## Sc6GeS5 (C2/m)
DFT-r2SCAN results
remark: 100% if the elements aren't told apart
surface area fraction of the dominant form on the equilibrium crystal shape: 67 %

## orthorhombic Ac2LiGe3 (Fmmm, #69)
r2SCAN+rVV10 results
remark: 57% if the elements aren't told apart
surface area fraction of the dominant form on the equilibrium crystal shape: 39 %

## rhombohedral Al3ZnZr2 (R-3m, #166)
DFT-r2SCAN results
remark: 45% if the elements aren't told apart
surface area fraction of the dominant form on the equilibrium crystal shape: 24 %

## monoclinic La6Ge2AsTe3 (C2/m, #12)
r2SCAN+rVV10 results
remark: 99% if the elements aren't told apart
surface area fraction of the dominant form on the equilibrium crystal shape: 66 %